{"compound": "P4SeS5", "space_group": "Cm", "method": "PBE+D3(BJ)", "cell volume V [Å³]": 381.9, "number of formula units Z": 2, "volume per atom [Å³]": 19.10}
{"compound": "ZnLa3N", "space_group": "Pnma", "method": "r²SCAN+rVV10", "volume of the unit cell [Å³]": 509.8, "number of atoms in the cell": 20}